Simulation summary

## cesium tetradecahydrononaborate (CsB₉H₁₄) (space group P1̄, #2)
r2SCAN meta-GGA results
stiffness matrix element C24: 1.4 GPa
stiffness matrix element C25: -0.7 GPa
stiffness matrix element C26: -3.1 GPa
stiffness matrix element C34: -1.7 GPa
stiffness matrix element C35: 0.0 GPa
stiffness matrix element C36: -0.9 GPa